Calculated properties

Within r²SCAN + SOC, triclinic BaAg2SiTe3Se (P1) (remark: The undoped crystal's own electrons and holes change the coefficient by 10 μV/K or more up to 10¹⁹ per cm³ at 600 K and up to 10¹⁹ at 900 K, and the second set's often at heavier doping and lower temperature too. Those values hang on the gap, and on giving electrons and holes the same relaxation time. r2SCAN usually makes a gap too narrow. HSE06 gives these bands a gap of 0.55 eV) is found to have a smallest eigenvalue of the σ/τ tensor at zero doping and 300 K of 0.011 ×10¹⁸ per Ω m s, a smallest eigenvalue of the σ/τ tensor at zero doping and 600 K of 0.24 ×10¹⁸ per Ω m s and a smallest eigenvalue of the σ/τ tensor at zero doping and 900 K of 0.83 ×10¹⁸ per Ω m s.
Within r²SCAN + SOC, orthorhombic Cu2CdSnSe2S2 (Fmm2) (remark: The undoped crystal's own electrons and holes change the coefficient by 10 μV/K or more up to 10¹⁸ per cm³ at 300 K, up to 10¹⁹ at 600 K and up to 10²⁰ at 900 K, and the second set's often at heavier doping and lower temperature too. Those values, of which some even have their sign reversed, hang on the gap, and on giving electrons and holes the same relaxation time. r2SCAN usually makes a gap too narrow. HSE06 gives these bands a gap of 0.82 eV) is found to have a σcc/τ at zero doping and T = 300 K of 0.055 ×10¹⁸ per Ω m s, a σcc/τ at zero doping and T = 600 K of 0.73 ×10¹⁸ per Ω m s and a σcc/τ at zero doping and T = 900 K of 2.1 ×10¹⁸ per Ω m s.
Within r²SCAN + SOC, alpha-zirconium diiodide (P2_1/m) (remark: The undoped crystal's own electrons and holes change the coefficient by 10 μV/K or more up to 10¹⁸ per cm³ at 300 K, up to 10²⁰ at 600 K and up to 10²⁰ at 900 K, and the second set's often at heavier doping and lower temperature too. Those values, of which some even have their sign reversed, hang on the gap, and on giving electrons and holes the same relaxation time. r2SCAN usually makes a gap too narrow) is found to have a 300 K conductivity-to-relaxation-time ratio (undoped) of 0.018 ×10¹⁸ per Ω m s, a 600 K conductivity-to-relaxation-time ratio (undoped) of 0.69 ×10¹⁸ per Ω m s and a 900 K conductivity-to-relaxation-time ratio (undoped) of 2.7 ×10¹⁸ per Ω m s.
trigonal AgAsSeO6 (P312) was studied in r²SCAN + SOC (remark: The undoped crystal's own electrons and holes change the coefficient by 10 μV/K or more up to 10¹⁸ per cm³ at 600 K and up to 10¹⁹ at 900 K, and the second set's often at heavier doping and lower temperature too. Those values, of which some even have their sign reversed, hang on the gap, and on giving electrons and holes the same relaxation time. r2SCAN usually makes a gap too narrow. HSE06 gives these bands a gap of 1.97 eV), where its ratio of a-axis electrical conductivity to relaxation time at 600 K without doping equals 0.014 ×10¹⁸ per Ω m s, its ratio of a-axis electrical conductivity to relaxation time at 900 K without doping equals 0.24 ×10¹⁸ per Ω m s, its σcc/τ at zero doping and T = 600 K equals 0.011 ×10¹⁸ per Ω m s and its σcc/τ at zero doping and T = 900 K equals 0.19 ×10¹⁸ per Ω m s.
Y2Ag2TeSe3 (Cm) was studied in r²SCAN + SOC, where its conductivity-to-relaxation-time ratio (undoped, most conductive direction, 600 K) equals 0.00011 ×10¹⁸ per Ω m s, its conductivity-to-relaxation-time ratio (undoped, most conductive direction, 900 K) equals 0.0070 ×10¹⁸ per Ω m s, its undoped electrical conductivity over relaxation time along the second principal axis at 600 K equals 9.4e-05 ×10¹⁸ per Ω m s, its undoped electrical conductivity over relaxation time along the second principal axis at 900 K equals 0.0056 ×10¹⁸ per Ω m s, its smallest eigenvalue of the σ/τ tensor at zero doping and 600 K equals 5.8e-05 ×10¹⁸ per Ω m s and its smallest eigenvalue of the σ/τ tensor at zero doping and 900 K equals 0.0033 ×10¹⁸ per Ω m s.
Within r²SCAN + SOC, monoclinic Zn2Sn2SbP3 (C2) (remark: The undoped crystal's own electrons and holes change the coefficient by 10 μV/K or more up to 10¹⁸ per cm³ at 900 K, and the second set's often at heavier doping and lower temperature too. Those values hang on the gap, and on giving electrons and holes the same relaxation time. r2SCAN usually makes a gap too narrow. HSE06 gives these bands a gap of 1.00 eV) is found to have a 600 K conductivity-to-relaxation-time ratio (undoped) of 0.0048 ×10¹⁸ per Ω m s and a 900 K conductivity-to-relaxation-time ratio (undoped) of 0.083 ×10¹⁸ per Ω m s.
AgGaSnTe4 (I-4) was studied in r²SCAN + SOC (remark: The undoped crystal's own electrons and holes change the coefficient by 10 μV/K or more up to 10¹⁹ per cm³ at 900 K, and the second set's often at heavier doping and lower temperature too. Those values hang on the gap, and on giving electrons and holes the same relaxation time. r2SCAN usually makes a gap too narrow. HSE06 gives these bands a gap of 0.96 eV), where its 300 K conductivity-to-relaxation-time ratio (undoped) equals 7.8e-06 ×10¹⁸ per Ω m s, its 600 K conductivity-to-relaxation-time ratio (undoped) equals 0.0071 ×10¹⁸ per Ω m s and its 900 K conductivity-to-relaxation-time ratio (undoped) equals 0.10 ×10¹⁸ per Ω m s.
Within r²SCAN + SOC, chalcopyrite BeSnAs2 (remark: The undoped crystal's own electrons and holes change the coefficient by 10 μV/K or more up to 10¹⁸ per cm³ at 900 K, and the second set's often at heavier doping and lower temperature too. Those values hang on the gap, and on giving electrons and holes the same relaxation time. r2SCAN usually makes a gap too narrow. HSE06 gives these bands a gap of 1.22 eV) is found to have a 600 K conductivity-to-relaxation-time ratio (undoped) of 0.00092 ×10¹⁸ per Ω m s and a 900 K conductivity-to-relaxation-time ratio (undoped) of 0.034 ×10¹⁸ per Ω m s.
Within r²SCAN + SOC, Ca2HfZrN4 (P2/m) (remark: The undoped crystal's own electrons and holes change the coefficient by 10 μV/K or more up to 10¹⁸ per cm³ at 900 K, and the second set's often at heavier doping and lower temperature too. Those values hang on the gap, and on giving electrons and holes the same relaxation time. r2SCAN usually makes a gap too narrow. HSE06 gives these bands a gap of 1.37 eV) is found to have a 600 K conductivity-to-relaxation-time ratio (undoped) of 0.0024 ×10¹⁸ per Ω m s and a 900 K conductivity-to-relaxation-time ratio (undoped) of 0.065 ×10¹⁸ per Ω m s.
Within r²SCAN + SOC, monoclinic LaBi5O9 (Cm) (remark: The undoped crystal's own electrons and holes change the coefficient by 10 μV/K or more up to 10¹⁸ per cm³ at 900 K, and the second set's often at heavier doping and lower temperature too. Those values hang on the gap, and on giving electrons and holes the same relaxation time. r2SCAN usually makes a gap too narrow. HSE06 gives these bands a gap of 2.06 eV) is found to have a conductivity-to-relaxation-time ratio (undoped, most conductive direction, 900 K) of 0.0020 ×10¹⁸ per Ω m s, an undoped electrical conductivity over relaxation time along the second principal axis at 900 K of 0.0012 ×10¹⁸ per Ω m s and a smallest eigenvalue of the σ/τ tensor at zero doping and 900 K of 6.5e-05 ×10¹⁸ per Ω m s.
Sb2S3 (C2/m) was studied in r²SCAN + SOC (remark: The undoped crystal's own electrons and holes change the coefficient by 10 μV/K or more up to 10¹⁸ per cm³ at 900 K, and the second set's often at heavier doping and lower temperature too. Those values hang on the gap, and on giving electrons and holes the same relaxation time. r2SCAN usually makes a gap too narrow. HSE06 gives these bands a gap of 1.69 eV), where its 900 K conductivity-to-relaxation-time ratio (undoped) equals 0.0038 ×10¹⁸ per Ω m s.
Within r²SCAN + SOC, triclinic Nb3S5 (P1) (remark: The undoped crystal's own electrons and holes change the coefficient by 10 μV/K or more up to 10²⁰ per cm³ at 300 K, up to 10²⁰ at 600 K and up to 10²⁰ at 900 K, and the second set's often at heavier doping and lower temperature too. Those values hang on the overlap, and on giving electrons and holes the same relaxation time. r2SCAN can close a real gap. HSE06 gives these bands no gap) is found to have a 300 K conductivity-to-relaxation-time ratio (undoped) of 5.1 ×10¹⁸ per Ω m s, a 600 K conductivity-to-relaxation-time ratio (undoped) of 8.8 ×10¹⁸ per Ω m s and a 900 K conductivity-to-relaxation-time ratio (undoped) of 12 ×10¹⁸ per Ω m s.
hexagonal YbZnPb (P6_3mc) was studied in r²SCAN + SOC (remark: The undoped crystal's own electrons and holes change the coefficient by 10 μV/K or more up to 10²¹ per cm³ at 300 K, up to 10²¹ at 600 K and up to 10²¹ at 900 K, and the second set's often at heavier doping and lower temperature too. Those values, of which some even have their sign reversed, hang on the overlap, and on giving electrons and holes the same relaxation time. r2SCAN can close a real gap), where its 300 K conductivity-to-relaxation-time ratio (undoped) equals 77 ×10¹⁸ per Ω m s, its 600 K conductivity-to-relaxation-time ratio (undoped) equals 120 ×10¹⁸ per Ω m s and its 900 K conductivity-to-relaxation-time ratio (undoped) equals 160 ×10¹⁸ per Ω m s.
Within HSE06 + SOC, CaLaCuSe2S (Cmcm) is found to have a 900 K conductivity-to-relaxation-time ratio (undoped) of 6.1e-05 ×10¹⁸ per Ω m s.
ilmenite AgSbO3 (R-3) was studied in r²SCAN + SOC (remark: The undoped crystal's own electrons and holes change the coefficient by 10 μV/K or more up to 10¹⁹ per cm³ at 600 K and up to 10²⁰ at 900 K, and the second set's often at heavier doping and lower temperature too. Those values, of which some even have their sign reversed, hang on the gap, and on giving electrons and holes the same relaxation time. r2SCAN usually makes a gap too narrow. HSE06 gives these bands a gap of 1.79 eV), where its 600 K conductivity-to-relaxation-time ratio (undoped) equals 0.035 ×10¹⁸ per Ω m s and its 900 K conductivity-to-relaxation-time ratio (undoped) equals 0.45 ×10¹⁸ per Ω m s.
zinc-blende ZnPo was studied in r²SCAN + SOC (remark: The undoped crystal's own electrons and holes change the coefficient by 10 μV/K or more up to 10¹⁹ per cm³ at 300 K, up to 10¹⁹ at 600 K and up to 10²⁰ at 900 K, and the second set's often at heavier doping and lower temperature too. Those values, of which some even have their sign reversed, hang on the gap, and on giving electrons and holes the same relaxation time. r2SCAN can close a real gap. HSE06 gives these bands no gap), where its 300 K conductivity-to-relaxation-time ratio (undoped) equals 0.54 ×10¹⁸ per Ω m s, its 600 K conductivity-to-relaxation-time ratio (undoped) equals 1.4 ×10¹⁸ per Ω m s and its 900 K conductivity-to-relaxation-time ratio (undoped) equals 2.6 ×10¹⁸ per Ω m s.
orthorhombic CdZnSe2 (Pmn2_1) was studied in HSE06 + SOC, where its ratio of a-axis electrical conductivity to relaxation time at 900 K without doping equals 6.8e-05 ×10¹⁸ per Ω m s, its intrinsic electrical conductivity in the b direction divided by the relaxation time at 900 K equals 5.9e-05 ×10¹⁸ per Ω m s and its σcc/τ at zero doping and T = 900 K equals 6.5e-05 ×10¹⁸ per Ω m s.
Within r²SCAN + SOC, tetragonal Sr2Ca2As2O (I4/mmm) is found to have a ratio of a-axis electrical conductivity to relaxation time at 900 K without doping of 0.0018 ×10¹⁸ per Ω m s and a σcc/τ at zero doping and T = 900 K of 0.00033 ×10¹⁸ per Ω m s.
Sr2Bi2O2S3 (C2/m) was studied in r²SCAN + SOC, where its conductivity-to-relaxation-time ratio (undoped, most conductive direction, 900 K) equals 0.0045 ×10¹⁸ per Ω m s, its undoped electrical conductivity over relaxation time along the second principal axis at 900 K equals 0.0027 ×10¹⁸ per Ω m s and its smallest eigenvalue of the σ/τ tensor at zero doping and 900 K equals 0.00051 ×10¹⁸ per Ω m s.
Within r²SCAN + SOC, tetragonal Hg3BeTe4 (I-42m) (remark: The undoped crystal's own electrons and holes change the coefficient by 10 μV/K or more up to 10¹⁹ per cm³ at 600 K and up to 10¹⁹ at 900 K, and the second set's often at heavier doping and lower temperature too. Those values, of which some even have their sign reversed, hang on the gap, and on giving electrons and holes the same relaxation time. r2SCAN usually makes a gap too narrow. HSE06 gives these bands a gap of 0.60 eV) is found to have a 300 K conductivity-to-relaxation-time ratio (undoped) of 0.0092 ×10¹⁸ per Ω m s, a 600 K conductivity-to-relaxation-time ratio (undoped) of 0.22 ×10¹⁸ per Ω m s and a 900 K conductivity-to-relaxation-time ratio (undoped) of 0.76 ×10¹⁸ per Ω m s.
La2Ti2O5Se2 (C2/m) was studied in HSE06 + SOC, where its conductivity-to-relaxation-time ratio (undoped, most conductive direction, 900 K) equals 0.00098 ×10¹⁸ per Ω m s and its undoped electrical conductivity over relaxation time along the second principal axis at 900 K equals 0.00090 ×10¹⁸ per Ω m s.
Within r²SCAN + SOC, tetragonal Ba9Ge4O (I4/m) (remark: The undoped crystal's own electrons and holes change the coefficient by 10 μV/K or more up to 10¹⁸ per cm³ at 300 K, up to 10²⁰ at 600 K and up to 10²⁰ at 900 K, and the second set's often at heavier doping and lower temperature too. Those values, of which some even have their sign reversed, hang on the gap, and on giving electrons and holes the same relaxation time. r2SCAN usually makes a gap too narrow. HSE06 gives these bands a gap of 0.39 eV) is found to have a 300 K conductivity-to-relaxation-time ratio (undoped) of 0.0051 ×10¹⁸ per Ω m s, a 600 K conductivity-to-relaxation-time ratio (undoped) of 0.37 ×10¹⁸ per Ω m s and a 900 K conductivity-to-relaxation-time ratio (undoped) of 1.8 ×10¹⁸ per Ω m s.
Within HSE06 + SOC, rhombohedral platinum diselenide (PtSe2) (R-3m) is found to have a 300 K conductivity-to-relaxation-time ratio (undoped) of 0.00069 ×10¹⁸ per Ω m s, a 600 K conductivity-to-relaxation-time ratio (undoped) of 0.16 ×10¹⁸ per Ω m s and a 900 K conductivity-to-relaxation-time ratio (undoped) of 1.2 ×10¹⁸ per Ω m s.
monoclinic Pt2TeSe3 (C2/m) was studied in r²SCAN + SOC (remark: The undoped crystal's own electrons and holes change the coefficient by 10 μV/K or more up to 10²⁰ per cm³ at 300 K, up to 10²⁰ at 600 K and up to 10²¹ at 900 K, and the second set's often at heavier doping and lower temperature too. Those values, of which some even have their sign reversed, hang on the gap, and on giving electrons and holes the same relaxation time. r2SCAN usually makes a gap too narrow. HSE06 gives these bands a gap of 0.30 eV), where its conductivity-to-relaxation-time ratio (undoped, most conductive direction, 300 K) equals 1.0 ×10¹⁸ per Ω m s, its conductivity-to-relaxation-time ratio (undoped, most conductive direction, 600 K) equals 5.5 ×10¹⁸ per Ω m s, its conductivity-to-relaxation-time ratio (undoped, most conductive direction, 900 K) equals 12 ×10¹⁸ per Ω m s, its undoped electrical conductivity over relaxation time along the second principal axis at 300 K equals 0.83 ×10¹⁸ per Ω m s, its undoped electrical conductivity over relaxation time along the second principal axis at 600 K equals 4.7 ×10¹⁸ per Ω m s and its undoped electrical conductivity over relaxation time along the second principal axis at 900 K equals 11 ×10¹⁸ per Ω m s.